First-principles data

r2SCAN+U gives monoclinic PtCu4O5 (space group #10) a formation energy relative to the convex hull of 19 meV atom⁻¹, a Fermi-level density of states of 0.30 per eV per atom, an unrenormalised electronic heat capacity coefficient of 7.1 mJ/(mol K²), a crystal density of 7.81 g/cc and an energy of formation including the spin-orbit interaction of -0.765 eV atom⁻¹. r2SCAN+rVV10 gives cubic Pd4AgTe8 (space group #216) a formation energy relative to the convex hull of 83 meV atom⁻¹, an atomization energy per atom of 3.39 eV atom⁻¹, a Fermi-level density of states of 0.54 per eV per atom, an unrenormalised electronic heat capacity coefficient of 16.5 mJ/(mol K²), a crystal density of 7.23 g/cc and an energy of formation including the spin-orbit interaction of -0.240 eV atom⁻¹. r²SCAN predicts that orthorhombic Rh2PdZnO6 (space group #65) has a formation energy relative to the convex hull of 72 meV atom⁻¹, an atomization energy per atom of 4.30 eV atom⁻¹, a Fermi-level density of states of 0.51 per eV per atom, an unrenormalised electronic heat capacity coefficient of 11.9 mJ/(mol K²) and a crystal density of 7.17 g/cc. r²SCAN predicts that rhombohedral Al7Au3Nd (space group #167) (remark: 4f levels left out) has a formation energy relative to the convex hull of 14 meV atom⁻¹, a Fermi-level density of states of 0.18 per eV per atom, an unrenormalised electronic heat capacity coefficient of 4.6 mJ/(mol K²), a crystal density of 7.66 g/cc and an energy of formation including the spin-orbit interaction of -0.570 eV atom⁻¹. r²SCAN gives trigonal Zn7Cu2 (space group #162) a formation energy relative to the convex hull of 59 meV atom⁻¹, an atomization energy per atom of 2.03 eV atom⁻¹, a Fermi-level density of states of 0.24 per eV per atom, an unrenormalised electronic heat capacity coefficient of 5.04 mJ/(mol K²) and a crystal density of 8.13 g/cc. r²SCAN predicts that orthorhombic RhLaC2 (space group #38) has a formation energy relative to the convex hull of 22 meV atom⁻¹, an atomization energy per atom of 6.58 eV atom⁻¹, a Fermi-level density of states of 0.15 per eV per atom, an unrenormalised electronic heat capacity coefficient of 1.40 mJ/(mol K²) and a crystal density of 7.33 g/cc. r2SCAN+U predicts that tetragonal PtMnSr2O6 (space group #87) has a formation energy relative to the convex hull of 68 meV atom⁻¹, a Fermi-level density of states of 0.29 per eV per atom, an unrenormalised electronic heat capacity coefficient of 6.8 mJ/(mol K²), a crystal density of 7.31 g/cc and an energy of formation including the spin-orbit interaction of -2.128 eV atom⁻¹. r2SCAN+U predicts that tetragonal U3BiO4 (space group #123) has a formation energy relative to the convex hull of 4 meV atom⁻¹, a Fermi-level density of states of 0.37 per eV per atom, an unrenormalised electronic heat capacity coefficient of 7.04 mJ/(mol K²), a crystal density of 11.17 g/cc and a N(EF) including spin-orbit coupling of 0.46 per eV per atom. r²SCAN gives Ca3Pd4Bi2As2 (space group P-3m1) a formation energy relative to the convex hull of 76 meV atom⁻¹, an atomization energy per atom of 3.77 eV atom⁻¹, a Fermi-level density of states of 0.26 per eV per atom, an unrenormalised electronic heat capacity coefficient of 6.7 mJ/(mol K²), a crystal density of 7.67 g/cc and an energy of formation including the spin-orbit interaction of -0.766 eV atom⁻¹. r²SCAN gives La4Co3Ga16 (space group P4/mmm) a formation energy relative to the convex hull of 68 meV atom⁻¹, an atomization energy per atom of 3.74 eV atom⁻¹, a Fermi-level density of states of 0.19 per eV per atom, an unrenormalised electronic heat capacity coefficient of 10.3 mJ/(mol K²) and a crystal density of 7.10 g/cc. r²SCAN predicts that orthorhombic MgSc4Ge4 (space group #62) has a formation energy relative to the convex hull of 0.0 meV atom⁻¹, an atomization energy per atom of 4.54 eV atom⁻¹, a Fermi-level density of states of 0.54 per eV per atom, an unrenormalised electronic heat capacity coefficient of 11.52 mJ/(mol K²) and a crystal density of 4.75 g/cc. r2SCAN+rVV10 gives tetragonal Bi2LaSb (space group #123) a formation energy relative to the convex hull of 105 meV atom⁻¹, an atomization energy per atom of 3.68 eV atom⁻¹, a Fermi-level density of states of 0.59 per eV per atom, an unrenormalised electronic heat capacity coefficient of 5.52 mJ/(mol K²), a crystal density of 9.41 g/cc and an energy of formation including the spin-orbit interaction of -0.645 eV atom⁻¹.